Simulation summary

r2SCAN predicts that Mg2B25 (space group P-4n2) has a mean Bader charge (Mg) of 1.68 e and a mean Bader charge (B) of -0.13 e.
r2SCAN predicts that In4AuBa (space group Cmcm) has a mean Bader charge (Ba) of 1.19 e, a mean Bader charge (Au) of -1.17 e and a mean Bader charge (In) of 0.00 e.
r2SCAN predicts that ordered TiGa1.5Al0.5 (space group Cmmm) has a mean Bader charge (Ti) of 1.07 e, a mean Bader charge (Ga) of -0.83 e and a mean Bader charge (Al) of 0.34 e.
r2SCAN+rVV10 predicts that LaBa3S4 (space group Cmmm) has a mean Bader charge (Ba) of 1.37 e, a mean Bader charge (La) of 1.81 e and a mean Bader charge (S) of -1.48 e.
r2SCAN gives PdF4 (space group Fdd2) a mean Bader charge (Pd) of 1.90 e and a mean Bader charge (F) of -0.47 e.
r2SCAN gives AgIrMg2 (space group P4/mmm) a mean Bader charge (Mg) of 1.60 e, a mean Bader charge (Ir) of -2.14 e and a mean Bader charge (Ag) of -1.05 e.
r2SCAN gives ScNi6Cu6 (space group Immm) a mean Bader charge (Sc) of 1.71 e, a mean Bader charge (Ni) of -0.24 e and a mean Bader charge (Cu) of -0.04 e.
r2SCAN predicts that Zn3Pt12Mo (space group P4/mmm) has a mean Bader charge (Mo) of 1.31 e, a mean Bader charge (Pt) of -0.31 e and a mean Bader charge (Zn) of 0.79 e.
r2SCAN+rVV10 predicts that InNaGeS4 (space group Cmcm) has a mean Bader charge (Na) of 0.86 e, a mean Bader charge (In) of 1.37 e, a mean Bader charge (Ge) of 1.47 e and a mean Bader charge (S) of -0.93 e.
r2SCAN predicts that HgPd2Ca2 (space group Immm) has a mean Bader charge (Ca) of 1.37 e, a mean Bader charge (Pd) of -1.05 e and a mean Bader charge (Hg) of -0.65 e.
r2SCAN predicts that Sn3InPd4Sr2 (space group P-4m2) has a mean Bader charge (Sr) of 1.43 e, a mean Bader charge (Pd) of -0.90 e, a mean Bader charge (In) of 0.29 e and a mean Bader charge (Sn) of 0.14 e.
r2SCAN+U gives Cu4Li3KF12 (space group C2/m) a mean Bader charge (K) of 0.88 e, a mean Bader charge (Li) of 0.93 e, a mean Bader charge (Cu) of 1.44 e and a mean Bader charge (F) of -0.78 e.